{"compound": "FeZr3F15", "space_group": "R-3c", "method": "r2SCAN+U", "volume of the unit cell (hexagonal axes) [Å³]": 1368, "number of formula units Z": 6, "volume per atom [Å³]": 12.00}
{"compound": "Yb", "space_group": "Fm-3m", "method": "DFT (LDA)", "unit cell volume (4 atoms) [Å³]": 135.8}
{"compound": "Co6Ta2O9(TeO3)2", "space_group": "R32", "method": "r2SCAN+U+rVV10", "volume of the unit cell (hexagonal axes) [Å³]": 926.2, "number of formula units Z": 3}
{"compound": "IrBeB3", "space_group": "Pmn2_1", "method": "DFT-PBEsol", "unit cell volume (Z = 2) [Å³]": 81.90}
{"compound": "C7H4BrNO", "space_group": "P2_1", "method": "rVV10", "cell volume V (28 atoms) [Å³]": 317.8}
{"compound": "Rb2Cd2H4ClF", "space_group": "I4/mmm", "method": "SG4", "unit-cell volume [Å³]": 352.1, "number of atoms in the cell": 20}
{"compound": "BaAgO2", "space_group": "Cmmm", "method": "SG4", "cell volume V [Å³]": 275.3, "number of formula units Z": 4}
{"compound": "La3Ti2AlO9", "space_group": "P-3m1", "method": "SevenNet-0 (machine-learned potential)", "unit-cell volume [Å³]": 179.0, "number of atoms in the cell": 15}